DFT results

Ba2ZnSeO6 [Fm-3m]; BLYP+D3(BJ); conventional cell volume (40 atoms): 539.1 Å³
CsLiMoO4 [I-4]; r2SCAN meta-GGA; conventional cell volume: 304.4 Å³; number of atoms in the cell: 14; volume per atom: 21.74 Å³
tetragonal BiO₆Pb₂Ta [I4/m]; DFT (PBEsol); conventional cell volume: 296.2 Å³; number of atoms in the cell: 20; volume per atom: 14.81 Å³
rhombohedral C₄NV₄W [R3̄m]; HSEsol; conventional cell volume (hexagonal axes): 264.6 Å³; number of atoms in the cell: 30; volume per atom: 8.819 Å³